DFT-r2SCAN run on Ca3Zn4Ga2 [C2/m] finished: energy above the convex hull = 21 meV/atom, cohesive energy per atom = 2.39 eV atom⁻¹, Fermi-level density of states = 0.40 per eV per atom, unrenormalised electronic heat capacity coefficient = 8.46 mJ/(mol K²), mass per unit volume = 4.55 g/cc
DFT-r2SCAN run on MgAgZn3 [P2_1/m] finished: energy above the convex hull = 56 meV/atom, cohesive energy per atom = 1.87 eV atom⁻¹, Fermi-level density of states = 0.29 per eV per atom, unrenormalised electronic heat capacity coefficient = 3.40 mJ/(mol K²), mass per unit volume = 6.68 g/cc
DFT-r2SCAN run on CaPd4AuSn2 [R-3m] finished: energy above the convex hull = 107 meV/atom, cohesive energy per atom = 4.08 eV atom⁻¹, Fermi-level density of states = 0.35 per eV per atom, unrenormalised electronic heat capacity coefficient = 6.64 mJ/(mol K²), mass per unit volume = 10.39 g/cc, formation energy with SOC = -0.523 eV atom⁻¹
DFT-r2SCAN run on Bi2InS4 [Pbam] finished: energy above the convex hull = 122 meV/atom, cohesive energy per atom = 3.09 eV atom⁻¹, Fermi-level density of states = 0.42 per eV per atom, unrenormalised electronic heat capacity coefficient = 6.93 mJ/(mol K²), mass per unit volume = 6.34 g/cc, formation energy with SOC = -0.365 eV atom⁻¹
DFT-r2SCAN run on Sc3Hf2Cu3 [Immm] finished: energy above the convex hull = 50 meV/atom, cohesive energy per atom = 4.71 eV atom⁻¹, Fermi-level density of states = 0.91 per eV per atom, unrenormalised electronic heat capacity coefficient = 17.04 mJ/(mol K²), mass per unit volume = 7.68 g/cc, formation energy with SOC = -0.154 eV atom⁻¹
DFT-r2SCAN run on YCoOs [Imma] finished: energy above the convex hull = 0.0 meV/atom, cohesive energy per atom = 5.91 eV atom⁻¹, Fermi-level density of states = 0.46 per eV per atom, unrenormalised electronic heat capacity coefficient = 3.24 mJ/(mol K²), mass per unit volume = 11.08 g/cc, formation energy with SOC = -0.264 eV atom⁻¹
DFT-r2SCAN run on HfNb3Mn8 [Cm] finished: energy above the convex hull = 0.0 meV/atom, cohesive energy per atom = 4.38 eV atom⁻¹, Fermi-level density of states = 0.77 per eV per atom, unrenormalised electronic heat capacity coefficient = 21.6 mJ/(mol K²), mass per unit volume = 8.29 g/cc, formation energy with SOC = -0.090 eV atom⁻¹
DFT-r2SCAN run on BaMg2Ga2 [I4/mmm] finished: energy above the convex hull = 0.0 meV/atom, cohesive energy per atom = 2.62 eV atom⁻¹, Fermi-level density of states = 0.43 per eV per atom, unrenormalised electronic heat capacity coefficient = 5.10 mJ/(mol K²), mass per unit volume = 4.19 g/cc
DFT-r2SCAN run on Lu2RuB6 [Pbam] finished: energy above the convex hull = 0.0 meV/atom, cohesive energy per atom = 6.58 eV atom⁻¹, Fermi-level density of states = 0.09 per eV per atom, unrenormalised electronic heat capacity coefficient = 1.89 mJ/(mol K²), mass per unit volume = 9.38 g/cc
DFT-r2SCAN run on La2Ru [Pnma] finished: energy above the convex hull = 37 meV/atom, cohesive energy per atom = 5.00 eV atom⁻¹, Fermi-level density of states = 0.44 per eV per atom, unrenormalised electronic heat capacity coefficient = 3.09 mJ/(mol K²), mass per unit volume = 6.55 g/cc
DFT-r2SCAN run on Ca2Au2In [Immm] finished: energy above the convex hull = 39 meV/atom, cohesive energy per atom = 3.45 eV atom⁻¹, Fermi-level density of states = 0.48 per eV per atom, unrenormalised electronic heat capacity coefficient = 5.65 mJ/(mol K²), mass per unit volume = 7.94 g/cc, formation energy with SOC = -0.773 eV atom⁻¹
DFT-r2SCAN run on Nb2V4Zn3N3 [C2/c] finished: energy above the convex hull = 49 meV/atom, cohesive energy per atom = 4.99 eV atom⁻¹, Fermi-level density of states = 0.49 per eV per atom, unrenormalised electronic heat capacity coefficient = 13.8 mJ/(mol K²), mass per unit volume = 7.31 g/cc
DFT-r2SCAN run on Pd4AuIn [C2/m] finished: energy above the convex hull = 17 meV/atom, cohesive energy per atom = 4.06 eV atom⁻¹, Fermi-level density of states = 0.37 per eV per atom, unrenormalised electronic heat capacity coefficient = 5.16 mJ/(mol K²), mass per unit volume = 12.74 g/cc, formation energy with SOC = -0.358 eV atom⁻¹
DFT-r2SCAN run on Nb7V [I4/mmm] finished: energy above the convex hull = 31 meV/atom, cohesive energy per atom = 6.19 eV atom⁻¹, Fermi-level density of states = 1.25 per eV per atom, unrenormalised electronic heat capacity coefficient = 23.60 mJ/(mol K²), mass per unit volume = 8.26 g/cc
DFT-r2SCAN run on ZnGa3 [Pm-3m] finished: energy above the convex hull = 129 meV/atom, cohesive energy per atom = 2.37 eV atom⁻¹, Fermi-level density of states = 0.30 per eV per atom, unrenormalised electronic heat capacity coefficient = 2.80 mJ/(mol K²), mass per unit volume = 6.75 g/cc
DFT-r2SCAN run on Mn2Ni3Si [P6_3/mmc] finished: energy above the convex hull = 3 meV/atom, cohesive energy per atom = 4.62 eV atom⁻¹, Fermi-level density of states = 0.55 per eV per atom, unrenormalised electronic heat capacity coefficient = 7.74 mJ/(mol K²), mass per unit volume = 7.29 g/cc